r2SCAN+rVV10 gives silver gallium telluride (I-42d) a specific heat (300 K) of 0.224 J/(g K).
r2SCAN+rVV10 predicts that melt-quenched amorphous SiO2-Al2O3-B2O3 (21.6 mol% Al2O3 and 13.5 mol% B2O3, balance SiO2) (remark: a learned potential made the glass) has an electronic dielectric constant of 2.26 and a zero-frequency dielectric constant of 4.69.